First-principles data

Sc₃In₂GaN₆ (space group P3m1, trigonal) / PBEsol (remark: doubtful) / average ε∞ 6.887 / isotropically averaged refractive index n(λ → ∞) 2.624
Pt₃Ag₂ (space group P-3m1, trigonal), iron atom occupying a platinum lattice site (next to 3 Ag and 9 Pt), 1-in-21 replacement / r2SCAN+rVV10 / density of states within about 0.4 eV of the Fermi energy 0.653 states/eV per atom / spin polarisation near the Fermi level -6.93 % / total spin magnetic moment of the cell 5.093 μ_B / largest on-site spin moment 3.632 μ_B
Sc₄NiAu₃ (space group P4/mmm, tetragonal) / r2SCAN / width of the hyperbolic frequency range 0.00 eV / average interband ε₂ between 800 and 2500 nm 12
Ca2ZnSb2 (space group Ibam), at 600 K / r2SCAN+rVV10 / frequency ω at which the normalized cumulative κL of 100 nm grains reaches 50% 39 cm^-1 / frequency ω at which the normalized cumulative κL of 100 nm grains reaches 90% 120 cm^-1
AgScP2S6 (space group P-31c), neutral P vacancy, P-rich / r2SCAN+rVV10 / formation energy of the unrelaxed defect 6.38 eV / change in net magnetisation 1 μ_B
IrCo₂ (space group C2/m, monoclinic) / r2SCAN / formation enthalpy 0.00 eV per atom
Y₃Mg₂Zn₂ (space group C2/m, monoclinic) / r2SCAN / worst-axis resistivity scaling figure of merit ρ0 × λ 21.7 ×10⁻¹⁶ Ω m²
Al2TeSe2 (space group I41md), interstitial Se, in the growth that favours it most / r2SCAN+rVV10 with HSE06 band edges / defect formation energy at the valence band maximum (q = +1) 0.81 eV / defect formation energy at the valence band maximum (q = 0) 1.15 eV / defect formation energy at the valence band maximum (q = -1) 3.44 eV / defect formation energy at the valence band maximum (q = -2) 6.04 eV
Ag3BO3 (space group R-3c), N on O's site / r2SCAN with HSE06 band edges / trap level Et − Ev (+1/0) 0.60 eV / donor ionization energy (+1/0) 1.62 eV / acceptor ionization energy (0/-1) 1.54 eV / trap depth Ec − Et (0/-1) 0.67 eV
Hf₃InP (space group Cmcm, orthorhombic), +1.6% axial strain in the [010] direction / r2SCAN / unit-cell parameter a 3.559 Å / cell parameter along the b axis 12.05 Å / lattice constant c 9.715 Å / crystallographic density Dx 10.86 g/cm³ / nearest-neighbor distance averaged over all atoms 2.593 Å / smallest first-neighbour distance of hafnium 2.475 Å
Pb₂Fe₂OS₂F₂ (space group I4/mmm, tetragonal) / optB88-vdW / density of states within about 0.2 eV of the Fermi energy 0.425 states/eV per atom / spin polarisation near the Fermi level -49.10 % / largest on-site spin moment 3.329 μ_B
Cs₂GaH₃P₄O₁₄ (space group P2₁/c, monoclinic) / r2SCAN (remark: has imaginary modes) / maximum imaginary frequency in the phonon spectrum (given as negative) -424 cm^-1 / maximum phonon frequency 2863 cm^-1 / highest longitudinal-optic mode frequency at the Brillouin zone centre 2863 cm^-1